Computed values

Q: What does r²SCAN+rVV10 shifted to the HSE06 gap give for Sr3ScBi3 (C2/m)?
A: The RI (long-wavelength limit) is 3.05, the electronic part of the relative permittivity (ε_el) is 9.28, the real refractive index (589 nm) is 4.22, the long-wavelength Δn is 0.147, the refractive-index anisotropy at 589 nm is 0.524 and the photon energy at which the direct absorption coefficient reaches 1 μm⁻¹ is 1.69 eV.

Q: What does r²SCAN shifted to the HSE06 gap give for Cs2SrV4O12 (P4/mmm)?
A: The RI (long-wavelength limit) is 1.85, the electronic part of the relative permittivity (ε_el) is 3.42, the real refractive index (589 nm) is 1.90, the long-wavelength Δn is 0.117, the refractive-index anisotropy at 589 nm is 0.120 and the ν_d is 24.

Task: estimate the r²SCAN shifted to the HSE06 gap with spin–orbit coupling result for BiScCl6 (No. 5).
Answer: RI (long-wavelength limit) 1.97, electronic part of the relative permittivity (ε_el) 3.88, real refractive index (589 nm) 2.04, long-wavelength Δn 0.094, refractive-index anisotropy at 589 nm 0.111 and ν_d 18

Q: What does r²SCAN+U shifted to the HSE06 gap give for RbTi4O8 (No. 8)?
A: The RI (long-wavelength limit) is 2.40, the electronic part of the relative permittivity (ε_el) is 5.76, the real refractive index (589 nm) is 1.91, the long-wavelength Δn is 0.275, the refractive-index anisotropy at 589 nm is 0.642 and the photon energy at which the direct absorption coefficient reaches 1 μm⁻¹ is 1.22 eV.

Task: estimate the r²SCAN shifted to the HSE06 gap result for KLi2VO4 (I-42m).
Answer: RI (long-wavelength limit) 1.82, electronic part of the relative permittivity (ε_el) 3.31, real refractive index (589 nm) 1.86, long-wavelength Δn 0.029, refractive-index anisotropy at 589 nm 0.031 and ν_d 32

When Cd0.2Zn0.8S (alloy) is measured, the electronic permittivity is 5.1 (infrared reflection).
Q: What does r²SCAN shifted to the HSE06 gap give for ordered Cd0.2Zn0.8S (No. 156)?
A: The RI (long-wavelength limit) is 2.29, the electronic part of the relative permittivity (ε_el) is 5.25, the real refractive index (589 nm) is 2.40, the long-wavelength Δn is 0.040, the refractive-index anisotropy at 589 nm is 0.045 and the photon energy at which the direct absorption coefficient reaches 1 μm⁻¹ is 2.83 eV.

Q: What does r²SCAN shifted to the HSE06 gap give for Ag2PHSe4 (No. 1)?
A: The RI (long-wavelength limit) is 2.63, the electronic part of the relative permittivity (ε_el) is 6.90, the real refractive index (589 nm) is 2.95, the long-wavelength Δn is 0.102, the refractive-index anisotropy at 589 nm is 0.206 and the photon energy at which the direct absorption coefficient reaches 1 μm⁻¹ is 2.38 eV.

Q: What does r²SCAN+rVV10 shifted to the HSE06 gap give for Ba2GaGeP (No. 11)?
A: The RI (long-wavelength limit) is 3.85, the electronic part of the relative permittivity (ε_el) is 14.8, the real refractive index (589 nm) is 3.12, the long-wavelength Δn is 1.302, the refractive-index anisotropy at 589 nm is 0.676 and the photon energy at which the direct absorption coefficient reaches 1 μm⁻¹ is 0.76 eV.

Q: What does r²SCAN+rVV10 shifted to the HSE06 gap give for MnPS3 (No. 162)?
A: The RI (long-wavelength limit) is 2.44, the electronic part of the relative permittivity (ε_el) is 5.96, the real refractive index (589 nm) is 2.57, the long-wavelength Δn is 0.319, the refractive-index anisotropy at 589 nm is 0.381 and the ν_d is 14.

Q: What does r²SCAN shifted to the HSE06 gap give for Sm6TcO12 (No. 148)?
A: The RI (long-wavelength limit) is 2.19, the electronic part of the relative permittivity (ε_el) is 4.79, the real refractive index (589 nm) is 2.27, the long-wavelength Δn is 0.059, the refractive-index anisotropy at 589 nm is 0.050 and the photon energy at which the direct absorption coefficient reaches 1 μm⁻¹ is 1.69 eV.

Q: What does r²SCAN+U shifted to the HSE06 gap give for FrUBr6 (R-3m)?
A: The RI (long-wavelength limit) is 1.84, the electronic part of the relative permittivity (ε_el) is 3.40, the real refractive index (589 nm) is 1.94, the long-wavelength Δn is 0.001, the refractive-index anisotropy at 589 nm is 0.004 and the ν_d is 8.9.

Task: estimate the r²SCAN+rVV10 shifted to the HSE06 gap result for FrKH2 (No. 166).
Answer: RI (long-wavelength limit) 1.73, electronic part of the relative permittivity (ε_el) 3.00, real refractive index (589 nm) 1.80, long-wavelength Δn 0.007, refractive-index anisotropy at 589 nm 0.014 and ν_d 13

Task: estimate the r²SCAN shifted to the HSE06 gap result for K2U2O7 (P21/c).
Answer: RI (long-wavelength limit) 1.92, electronic part of the relative permittivity (ε_el) 3.67, real refractive index (589 nm) 1.97, long-wavelength Δn 0.072, refractive-index anisotropy at 589 nm 0.054 and ν_d 23

Q: What does r²SCAN+rVV10 shifted to the HSE06 gap give for GaIrS3 (No. 11)?
A: The RI (long-wavelength limit) is 2.87, the electronic part of the relative permittivity (ε_el) is 8.21, the real refractive index (589 nm) is 3.20, the long-wavelength Δn is 0.322, the refractive-index anisotropy at 589 nm is 0.459 and the photon energy at which the direct absorption coefficient reaches 1 μm⁻¹ is 2.28 eV.

Task: estimate the r²SCAN shifted to the HSE06 gap result for Nb2Te3O11 (No. 18).
Answer: RI (long-wavelength limit) 2.09, electronic part of the relative permittivity (ε_el) 4.37, real refractive index (589 nm) 2.16, long-wavelength Δn 0.077, refractive-index anisotropy at 589 nm 0.088 and ν_d 23

Task: estimate the r²SCAN+rVV10 shifted to the HSE06 gap result for CsBaTaS4 (No. 11).
Answer: RI (long-wavelength limit) 2.11, electronic part of the relative permittivity (ε_el) 4.46, real refractive index (589 nm) 2.21, long-wavelength Δn 0.056, refractive-index anisotropy at 589 nm 0.068 and ν_d 15

Q: What does r²SCAN+U+rVV10 shifted to the HSE06 gap give for K3Na3CrBr8 (No. 12)?
A: The RI (long-wavelength limit) is 1.64, the electronic part of the relative permittivity (ε_el) is 2.69, the real refractive index (589 nm) is 1.67, the long-wavelength Δn is 0.023, the refractive-index anisotropy at 589 nm is 0.024 and the ν_d is 34.

Task: estimate the r²SCAN+rVV10 shifted to the HSE06 gap result for NaInBr3 (No. 146).
Answer: RI (long-wavelength limit) 1.98, electronic part of the relative permittivity (ε_el) 3.92, real refractive index (589 nm) 2.13, long-wavelength Δn 0.003, refractive-index anisotropy at 589 nm 0.015 and photon energy at which the direct absorption coefficient reaches 1 μm⁻¹ 2.70 eV

Task: estimate the r²SCAN+rVV10 shifted to the HSE06 gap result for C8H10MnN4O6 (No. 14).
Answer: RI (long-wavelength limit) 1.69, electronic part of the relative permittivity (ε_el) 2.85, real refractive index (589 nm) 1.71, long-wavelength Δn 0.309, refractive-index anisotropy at 589 nm 0.329 and ν_d 40

Q: What does r²SCAN shifted to the HSE06 gap with spin–orbit coupling give for Tl3AtBr2 (No. 71)?
A: The RI (long-wavelength limit) is 2.49, the electronic part of the relative permittivity (ε_el) is 6.22, the real refractive index (589 nm) is 2.92, the long-wavelength Δn is 0.043, the refractive-index anisotropy at 589 nm is 0.146 and the photon energy at which the direct absorption coefficient reaches 1 μm⁻¹ is 1.85 eV.

When Bi2O3 (monoclinic, P21/c) is measured, the refractive index is 2.45 (at 589 nm, only one index listed).
Task: estimate the r²SCAN shifted to the HSE06 gap result for Bi2O3 (No. 14).
Answer: RI (long-wavelength limit) 2.35, electronic part of the relative permittivity (ε_el) 5.53, real refractive index (589 nm) 2.46, long-wavelength Δn 0.082, refractive-index anisotropy at 589 nm 0.101 and ν_d 17

Q: What does r²SCAN shifted to the HSE06 gap give for Li2NpGeSe4 (No. 10)?
A: The RI (long-wavelength limit) is 3.01, the electronic part of the relative permittivity (ε_el) is 9.04, the real refractive index (589 nm) is 3.28, the long-wavelength Δn is 0.374, the refractive-index anisotropy at 589 nm is 0.355 and the photon energy at which the direct absorption coefficient reaches 1 μm⁻¹ is 1.13 eV.

Q: What does r²SCAN+rVV10 shifted to the HSE06 gap give for C16H10CuN12 (No. 2)?
A: The RI (long-wavelength limit) is 1.81, the electronic part of the relative permittivity (ε_el) is 3.28, the real refractive index (589 nm) is 1.86, the long-wavelength Δn is 0.381, the refractive-index anisotropy at 589 nm is 0.426 and the ν_d is 23.

Task: estimate the r²SCAN+rVV10 shifted to the HSE06 gap result for C10H12BrNO3 (No. 4).
Answer: RI (long-wavelength limit) 1.70, electronic part of the relative permittivity (ε_el) 2.90, real refractive index (589 nm) 1.74, long-wavelength Δn 0.260, refractive-index anisotropy at 589 nm 0.291 and ν_d 31

Q: What does r²SCAN+rVV10 shifted to the HSE06 gap give for Cs2LiRhBr6 (No. 164)?
A: The RI (long-wavelength limit) is 1.96, the electronic part of the relative permittivity (ε_el) is 3.83, the real refractive index (589 nm) is 2.04, the long-wavelength Δn is 0.012, the refractive-index anisotropy at 589 nm is 0.019 and the ν_d is 14.

Task: estimate the r²SCAN shifted to the HSE06 gap with spin–orbit coupling result for PbGa2Sb2O7 (No. 155).
Answer: RI (long-wavelength limit) 1.99, electronic part of the relative permittivity (ε_el) 3.95, real refractive index (589 nm) 2.05, long-wavelength Δn 0.064, refractive-index anisotropy at 589 nm 0.073 and ν_d 20

Task: estimate the r²SCAN shifted to the HSE06 gap with spin–orbit coupling result for Bi3AlTe6 (No. 36).
Answer: RI (long-wavelength limit) 5.23, electronic part of the relative permittivity (ε_el) 27.4, real refractive index (589 nm) 3.43, long-wavelength Δn 0.905, refractive-index anisotropy at 589 nm 0.170 and photon energy at which the direct absorption coefficient reaches 1 μm⁻¹ 0.59 eV

Task: estimate the r²SCAN+rVV10 shifted to the HSE06 gap result for RbGdTe4 (P4/nbm).
Answer: RI (long-wavelength limit) 3.04, electronic part of the relative permittivity (ε_el) 9.23, real refractive index (589 nm) 3.92, long-wavelength Δn 0.901, refractive-index anisotropy at 589 nm 1.935 and photon energy at which the direct absorption coefficient reaches 1 μm⁻¹ 1.73 eV

Task: estimate the r²SCAN+rVV10 shifted to the HSE06 gap result for K2AgU2Se6 (No. 12).
Answer: RI (long-wavelength limit) 3.21, electronic part of the relative permittivity (ε_el) 10.3, real refractive index (589 nm) 2.66, long-wavelength Δn 1.771, refractive-index anisotropy at 589 nm 0.234 and photon energy at which the direct absorption coefficient reaches 1 μm⁻¹ 0.48 eV

Q: What does r²SCAN shifted to the HSE06 gap give for YPaV2O8 (No. 119)?
A: The RI (long-wavelength limit) is 2.38, the electronic part of the relative permittivity (ε_el) is 5.69, the real refractive index (589 nm) is 2.87, the long-wavelength Δn is 0.013, the refractive-index anisotropy at 589 nm is 0.029 and the photon energy at which the direct absorption coefficient reaches 1 μm⁻¹ is 1.59 eV.

Q: What does r²SCAN shifted to the HSE06 gap give for La3O3S (No. 148)?
A: The RI (long-wavelength limit) is 2.58, the electronic part of the relative permittivity (ε_el) is 6.64, the real refractive index (589 nm) is 2.11, the long-wavelength Δn is 0.069, the refractive-index anisotropy at 589 nm is 0.354 and the photon energy at which the direct absorption coefficient reaches 1 μm⁻¹ is 1.07 eV.

Task: estimate the r²SCAN+U shifted to the HSE06 gap result for MnCrV4O12 (No. 1).
Answer: RI (long-wavelength limit) 2.26, electronic part of the relative permittivity (ε_el) 5.12, real refractive index (589 nm) 2.38, long-wavelength Δn 0.206, refractive-index anisotropy at 589 nm 0.336 and photon energy at which the direct absorption coefficient reaches 1 μm⁻¹ 1.53 eV